First-principles data

V3ZnC (Cmcm); DFT (r2SCAN); V_zz(Zn): 5.50 ×10²¹ V/m²; asymmetry parameter of the electric field gradient at Zn: 0.90; magnitude of C_Q(Zn): 16.2 MHz; highest NQR transition frequency for Zn: 4.36 MHz; V_zz(C): 0.58 ×10²¹ V/m²; asymmetry parameter of the electric field gradient at C: 0.07
AgAlSiSe4 (I-4), -1% uniaxial strain along [001]; DFT (r2SCAN); static dielectric constant ε_0: 8.5